DFT results

Q: What does r²SCAN give for Ca₈CuMg₂ (C2/m)?
A: The bulk modulus is 22 GPa.

Q: What does r²SCAN give for F₆MgSr₂ (I4/mmm)?
A: The bulk modulus is 72 GPa.

Task: estimate the r²SCAN result for B₂MnRh₅Sc₂ (P4/mbm).
Answer: bulk modulus 199 GPa

Task: estimate the r²SCAN result for Co₃In₂RhTi₂ (Pn3̄m).
Answer: bulk modulus 159 GPa

Task: estimate the r²SCAN result for NbSi (P2₁3).
Answer: bulk modulus 182 GPa

Task: estimate the r²SCAN result for Rh₃Sn₄ (C2/m).
Answer: bulk modulus 120 GPa

Q: What does r²SCAN give for LaTaSi (P4/nmm)?
A: The bulk modulus is 74 GPa.

Q: What does r²SCAN give for Pd₄SiY (Cmmm)?
A: The bulk modulus is 155 GPa.